Calculated properties

| compound | space group | case | measured | functional | remark | result |
|---|---|---|---|---|---|---|
| rhombohedral ZnGa₄P₄S | R3m | - | - | PBEsol | - | ε(0) 12.0 |
| orthorhombic Sc₄Cu₃Ag | Pmmm | - | - | r²SCAN | - | average Sc Bader charge 1.51 e; average Cu Bader charge -1.50 e; average Ag Bader charge -1.54 e |
| Ba5InGe2 | I4/mcm | - | - | r²SCAN | - | EFG tensor eigenvalue Vzz for In -10.7 ×10²¹ V/m²; In quadrupolar asymmetry parameter ηQ 0.00; In quadrupolar coupling constant CQ (absolute value) 201 MHz; maximum indium nuclear quadrupole resonance (NQR) frequency 33.4 MHz; EFG tensor eigenvalue Vzz for Ge 10.0 ×10²¹ V/m²; Ge quadrupolar asymmetry parameter ηQ 0.04 |
| B2 ScZn | Pm3̄m | - | - | PET-OMAD-S (machine-learned potential) | - | aggregate compressional wave velocity VP 5.046 km s⁻¹; aggregate shear-wave velocity VS 2.843 km s⁻¹; elastic Debye temperature θD 359.5 K |
| orthorhombic Li₂Mn₂GeO₅ | Cmc2₁ | - | - | r2SCAN+U | - | density ρ 3.96 g/cm3; energy relative to competing phases 71 meV/atom |
| cubic titanium carbide | - | - | a = 4.329 Å (fcc) | PBEsol | - | unit cell dimension a 4.293 Å |
| A15 V3Au | Pm-3n | -1.2% biaxial strain in the (001) plane | - | PBEsol | - | lowest optical phonon frequency at Γ (imaginary shown as negative) 76.54 1/cm |
| cubic Rb₂YPuO₆ | Fm3̄m | at 300 K | - | r²SCAN | - | phonon frequency below which 50% of the heat is carried 74 1/cm; phonon frequency below which 90% of the heat is carried 203 1/cm |
| Ni3Sn-type Mg₀.₇₅Cd₀.₂₅ | - | - | formation enthalpy -22 kJ/mol for Mg3Cd (D019) | optB86b-vdW | - | E_form -0.08 eV per atom |
| rhombohedral Co₃AgCu₃ | R3m | (112̄0) slab, 3.8 Å film | - | r²SCAN | doubtful | spin polarisation in the vicinity of the Fermi level -54.81 % |
| tetragonal Mg₆NiPtPd₄ | I4/mmm | +1.6% uniaxial strain along [001] | - | MACE-MPA-0 (machine-learned potential) | doubtful: it relaxed to a cell whose proportions differ from the given one's by over 8% | average volume per atom 15.8 Å³ per atom |
| SrMg₂ Laves phase | - | - | - | r²SCAN | - | EFG tensor eigenvalue Vzz for Sr 1.36 ×10²¹ V/m²; Sr quadrupolar asymmetry parameter ηQ 0.00; Sr quadrupolar coupling constant CQ (absolute value) 10.1 MHz; maximum strontium nuclear quadrupole resonance (NQR) frequency 1.68 MHz |